Compound; Symmetry; Method; Remark; Total spin moment [μB/formula unit]
RbSmGaH7; P-1; r2SCAN; 4f moments left out; 0.00
LiEu2AlO4; P21/m; PBE; -; 14.0
CaCe₃Rb₄S₈; R3̄m; r2SCAN+rVV10; -; 2.00
PtSnS; P213; r2SCAN+rVV10; -; 0.00
Cl₈CsCu₂Pu; P3̄m1; r2SCAN+rVV10; -; 3.0
B₂Be₂Li₅; P3̄m1; r2SCAN; -; 0.00
HgS₂Se; C2; r2SCAN+rVV10; -; 0.00
Ge₃La₅; P6₃/mcm; HSEsol; -; 1.4
CHf₂N; I4₁/amd; r2SCAN; -; 0.00
N₈Sc₃Ti₅; R3̄m; r2SCAN; -; 0.00
AuO₄Ta; P2₁/c; r2SCAN+rVV10; -; 0.00
Al₁₀BeGa₂O₂₄Zn₅; C2; r2SCAN; -; 0.00